ordered Ba₀.₅Ca₀.₅Te (space group R3̄m, No. 166), holes
functional: HSE06 with spin–orbit coupling
Seebeck coefficient α for a doping density of 1e+18/cm³ at 300 K: 418 μV/K
Seebeck coefficient α for a doping density of 1e+19/cm³ at 300 K: 237 μV/K
Seebeck coefficient α for a doping density of 1e+20/cm³ at 300 K: 100 μV/K
Seebeck coefficient α for a doping density of 1e+21/cm³ at 300 K: 28 μV/K

molybdenum disilicide (001) (I4/mmm) on AgScO₂(011̄2) (R3̄m)
functional: r2SCAN+rVV10
remark: this method failed a lab check: work of separation
work per unit area to separate the interface into two free surfaces: 1.99 J m⁻²